LiIn7 (Fm-3m)
functional: SevenNet-l3i5 (machine-learned potential)
unit cell volume (Z = 4): 833.0 Å³